Simulation summary

According to PBEsol, the (101) surface of marcasite-type NiSe2 (Pnnm) (no spin) has a work function of 5.0 eV.

At the mBJ level, GeMg4O5 (I4/mmm) (remark: doubtful) shows a reflectance at 589 nm of 13.34 %.

According to TM, ordered In$_{0.4}$Al$_{0.6}$N (No. 12) ((001) plane strained biaxially by +2%, remaining dimensions unchanged) has a hole mass (harmonic mean over directions) of 0.588 m_e.

At the r2SCAN level, Y$_2$Cu$_8$InSn(102) (No. 115) shows a surface energy of 1.3 J/m².

According to r2SCAN+U, Fe$_3$V$_2$Sb(PO$_4$)$_6$ (No. 146) has a distance to the next valence band of its spin of 0.00 eV and a distance to the valence top of the other spin of 0.27 eV.

At the r2SCAN+rVV10 shifted to the HSE06 gap level, HgOsBr$_6$ (No. 15) shows a refractive index at 589 nm (along b) of 3.05, a refractive index at 589 nm (at 9° from a) of 3.06 and a refractive index at 589 nm (nearly perpendicular to the ab plane) of 3.48.

At the r2SCAN+rVV10 level, UO$_3$ (No. 164) shows a bulk modulus of 56 GPa.

At the r2SCAN+rVV10 level, amorphous Al$_{0.51}$Mg$_{0.29}$Y$_{0.2}$O$_x$N$_y$ (N/(N+O) = 0.23) (remark: a learned potential made the glass) shows an electronic dielectric constant of 3.43 and a static dielectric constant of 10.9.